First-principles data

Ag₂Bi₂Cl₂S₃ (space group P1̄) was studied in DFT (r2SCAN), where its unit cell volume equals 877.3 Å³, its number of formula units Z equals 4 and its volume per atom equals 24.37 Å³.

Al₂₄InN₃₂Sc₇ (space group Cmm2) was studied in r²SCANh, where its cell volume (128 atoms) equals 1455 Å³.

Within DFT (r2SCAN), GeS₄Zn₂ (space group I4̄2m) is found to have a unit cell volume of 297.4 Å³ and a number of atoms in the cell of 14.

Within MS-PBEl, AlCuPdZn (space group P4mm) is found to have a unit-cell volume (Z = 1) of 53.77 Å³.

Within DFT (PBE), half-Heusler FeTeTi is found to have a conventional cell volume (Z = 4) of 203.4 Å³.

Within PET-MAD-S 1.6 (machine-learned potential), iridium disulphide (space group P4₂/mnm) is found to have a volume of the unit cell of 105.7 Å³, a number of atoms in the cell of 6 and a volume per atom of 17.61 Å³.

AlO₅SnY (space group Pbam) was studied in r²SCAN+rVV10, where its unit-cell volume equals 369.6 Å³ and its number of atoms in the cell equals 32.

Co₂MoTi₃ (space group P4/mmm) was studied in N12, where its volume of the conventional unit cell equals 81.57 Å³ and its number of atoms in the cell equals 6.